crystal & symmetry & experimental value & theory & orientation-averaged linear thermal expansion coefficient αL(300 K) [ppm/°C] & macroscopic Grüneisen parameter at room temperature & Cp(300 K) [J/(mol K)] & S(298.15 K) [J/(mol K)] \\
\hline
marshite (copper monoiodide) (CuI) & - & linear thermal expansion coefficient = 19.2 10⁻⁶/K, heat capacity = 54.1 J/(mol K) (298 K), standard entropy = 96.4 J/(mol K) (298.15 K) & PBEsol & 13.28 & 1.300 & 49.30 & 88.78 \\
SiTeS & I2₁2₁2₁ & - & r2SCAN & 10.05 & 0.513 & 65.70 & 94.05 \\
Ga₄P₃N & Cm & - & PET-OMAD-S (machine-learned potential) & 5.169 & 0.711 & 171.44 & 203.92 \\
scheelite SrWO4 & I41/a & linear thermal expansion coefficient = 27.3 10⁻⁶/K (scheelite, single crystal, along c), heat capacity = 125.5 J/(mol K) (298 K), standard entropy = 138 J/(mol K) (tetragonal) & PBEsol & 11.82 & 1.143 & 116.64 & 141.72 \\
chalcopyrite silver thioaluminate (AgAlS2) & I-42d & - & PET-OMAD-S (machine-learned potential) & 3.692 & 0.447 & 88.12 & 126.40 \\
SnAl₃Pd₂ & Pn-3m & - & PBEsol & 10.43 & 1.712 & 143.04 & 189.12 \\
PbCaF₄ & P4/mmm & - & r2SCAN & 19.41 & 1.962 & 141.12 & 174.72 \\
In₄AuNi & P4/mmm & - & PET-OMAD-S (machine-learned potential) & 16.67 & 2.039 & 149.94 & 252.90 \\
strontium dihydride (SrH₂) & Fm-3m & SrH2 (Pnma): heat capacity = 9.61 cal/(mol K) (298.15 K); SrH2 (orthorhombic, Pnma): standard entropy = 52 J/(mol K) & r2SCAN & 12.61 & 1.024 & 42.00 & 47.49 \\
Be₃MgO₄ & Cm & - & PET-OMAD-S (machine-learned potential) & 6.170 & 1.048 & 121.28 & 80.88 \\
L12 TiAl3 & Pm-3m & TiAl3 (I4/mmm): linear thermal expansion coefficient = 13.5 10⁻⁶/K; TiAl3 (γ, I4/mmm): standard entropy = 94.6 J/(mol K) (298 K); TiAl3 (I4/mmm): heat capacity = 98.38 J/(mol K) (298 K) & r2SCAN & 10.67 & 1.564 & 89.96 & 87.92 \\
SrBrCl & F-43m & - & PBEsol & 25.27 & 1.956 & 76.14 & 129.27 \\